Task: estimate the r²SCAN result for monoclinic Cu5Co [P2/m] (same cell size and shape as AlCu5).
Answer: magnetic moment per atom 0.31 μ_B/atom

Task: estimate the r2SCAN + SOC result for monoclinic ScAgP2O7 [C2].
Answer: valence-band spin splitting 0.00 meV and CB spin splitting 0.00 meV

Task: estimate the r²SCAN result for monoclinic AuNiTa [C2/m].
Answer: imaginary part of the dielectric constant due to interband transitions at 3 eV 20 and imaginary part of the dielectric constant due to interband transitions at 5 eV 12

Task: estimate the r2SCAN+rVV10 result for palladium disulfide (001) [Pbca] deposited on antimony selenide (100) [Pnma].
Answer: interfacial work of separation 0.29 J m⁻², closest atomic contact across the interface 3.26 Å and interface dipole 0.07 eV

Q: What does r2SCAN shifted to the HSE06 gap give for Cu3O2(PO4) [Cmc21]?
A: The static index of refraction (electronic only) is 2.23, the ε∞ is 4.99, the refractive index at a wavelength of 589 nm is 2.52, the double refraction at long wavelengths is 0.421, the birefringence at 589 nm is 0.537 and the direct absorption edge (α = 1 μm⁻¹) is 2.66 eV.

Q: What does r2SCAN+rVV10 shifted to the HSE06 gap give for Cs2AuPS4 [Pbcm]?
A: The refractive index along the a axis at 589 nm is 2.03, the refractive index n along [010] at λ = 589 nm is 2.27 and the refractive index along the c axis at 589 nm is 2.15.

Q: What does HSE give for F at the S position (F_S) in sulvanite VCu3S4 [P-43m]?
A: The trap level Et − Ev (0/+) is 0.25 eV, the trap depth Ec − Et (0/+) is 1.78 eV, the trap level Et − Ev (-/0) is 1.52 eV and the trap depth Ec − Et (-/0) is 0.52 eV.

Q: What does r²SCAN give for MnAlGe [I4mm]?
A: The lowest optical phonon frequency at Γ (imaginary shown as negative) is 226.9 cm^-1.

Task: estimate the r2SCAN with HSE06 band edges result for Bi on the vanadium site (Bi_V) in zircon-type VBiO4 (remark: further charges may be stable).
Answer: trap level Et − Ev (+/3+) 0.50 eV, trap depth Ec − Et (+/3+) 3.24 eV, trap level Et − Ev (0/+) 0.61 eV, trap depth Ec − Et (0/+) 3.13 eV, trap level Et − Ev (2-/0) 1.84 eV and trap depth Ec − Et (2-/0) 1.90 eV

Q: What does HSE06 + SOC give for holes in ε-InSe [P-6m2]?
A: The Seebeck coefficient at 900 K and a carrier concentration of 1e+18 cm⁻³ is 558 uV/K, the Seebeck coefficient at 900 K and a carrier concentration of 1e+19 cm⁻³ is 362 uV/K and the Seebeck coefficient at 900 K and a carrier concentration of 1e+20 cm⁻³ is 173 uV/K.

Q: What does r²SCAN give for orthorhombic Pd2Mg9Y3 [Immm]?
A: The D(EF) is 0.77 per eV per atom.

Q: What does r2SCAN with HSE06 band edges give for Mg at the Sc position (Mg_Sc) in monoclinic WScN3 [P21/m] (chemical potentials set by the host's decomposition products) (remark: further charges may be stable)?
A: The midgap formation energy is 1.83 eV.

Task: estimate the GGA-PBEsol result for cubic FePd [Pm-3m] (same cell size and shape as CoFe).
Answer: ⟨dNN⟩ 2.433 Å and ⟨dNN⟩ (Pd site, 8-fold coordination) 2.433 Å

Q: What does r2SCAN+rVV10 give for GeOSe [P21/c] (at 300 K)?
A: The cubic anharmonic force as a percentage of the harmonic force at classical thermal displacements is 16.

Task: estimate the GGA-PBEsol result for rhombohedral K5HCl4 [R-3m].
Answer: lowest optical phonon frequency at Γ (imaginary shown as negative) 45.09 cm^-1

Task: estimate the r²SCAN result for trigonal Ca2BaO3 [P-3m1].
Answer: formation enthalpy -2.98 eV/atom

Q: What does r²SCAN give for hexagonal CuTh2Si3 [P-6m2]?
A: The imaginary part of the dielectric constant due to interband transitions at 3 eV is 14 and the imaginary part of the dielectric constant due to interband transitions at 5 eV is 9.6.

Q: What does r2SCAN with HSE06's shift give for Ge0.15Sb0.23Se0.62 glass (remark: a learned potential made the glass)?
A: The refractive index (1550 nm) is 2.845.

Task: estimate the r²SCAN result for amorphous Zr72Si28 oxide (remark: a learned potential made the glass).
Answer: dielectric constant κ (static) 16.012

Task: estimate the r2SCAN+rVV10 and r2SCAN result for tetragonal SnAl2Te [I-42d].
Answer: maximum e33 over all directions 0.23 C/m2, largest longitudinal piezoelectric modulus d 3.4 pC/N, largest shear piezoelectric strain coefficient 6.3 pC/N, absolute value of the hydrostatic piezoelectric modulus dh 0.0 pC/N, maximum longitudinal piezoelectric voltage coefficient 28.7 mV m/N and maximum thickness-mode electromechanical coupling coefficient k_t² 0.5 %

Q: What does r²SCAN give for monoclinic MoCaN3 [C2/m] (at a temperature of 300 K)?
A: The median mean free path Λ of thermal energy carriers is 27 nm, the median velocity of the phonons responsible for heat conduction is 3.3 km/s and the median relaxation time of heat-carrying phonons is 7.3 ps.

Q: What does rVV10 give for trigonal Ga2Cu2S3Te [P3m1] (remark: without LO-TO splitting)?
A: The highest Γ-point phonon frequency is 254 cm^-1.

Task: estimate the r2SCAN with HSE06 band edges result for K at the Ba position (K_Ba) in tetragonal AlSr2BaO4F [I4/mcm] (remark: further charges may be stable).
Answer: trap level Et − Ev (-/0) 1.09 eV and trap depth Ec − Et (-/0) 5.03 eV

Q: What does r²SCAN give for Ag3CrO4F [P-43m] (remark: signs depend on the cell's orientation)?
A: The Pockels coefficient r41 is -3.23 pm/V.

Task: estimate the HSE result for wurtzite InSb [P63mc].
Answer: calculated Eg 0.37 eV
In experiments on InSb (sphalerite, F-43m), the band gap is 0.17 eV (300 K, direct).

Q: What does r²SCAN give for orthorhombic SnAg2Ca [Pmmn]?
A: The imaginary part of the dielectric constant due to interband transitions at 0.5 eV is 14, the imaginary part of the dielectric constant due to interband transitions at 0.75 eV is 22, the imaginary part of the dielectric constant due to interband transitions at 1 eV is 26, the imaginary part of the dielectric constant due to interband transitions at 1.25 eV is 31, the imaginary part of the dielectric constant due to interband transitions at 1.5 eV is 36 and the imaginary part of the dielectric constant due to interband transitions at 2 eV is 26.

Task: estimate the r²SCAN result for YCoB2 [Pnma].
Answer: E_above_hull 77 meV per atom, atomisation energy per atom 5.80 eV/atom and calculated density 6.13 g cm⁻³

Q: What does r²SCAN give for tetragonal CoGdSi [P4/nmm]?
A: The D(EF) is 0.53 per eV per atom.

Q: What does GGA-PBEsol give for chalcopyrite ZnSiSb2?
A: The volume per atom is 27.1 Å³ per atom.

Q: What does r²SCAN give for NbNi4Ru [F-43m]?
A: The colour parameter L* is 83, the a* value is 2, the b* is 0.00 and the CIE 1976 a,b chroma is 2.

Task: estimate the SCAN result for orthorhombic Sn3ZnCs2Se8 [P212121].
Answer: formation enthalpy -0.75 eV/atom

Task: estimate the GGA-PBEsol result for hexagonal ZnNb2C [P63/mmc] (under biaxial strain of -1% in the (10-10) plane).
Answer: calculated Eg 0.00 eV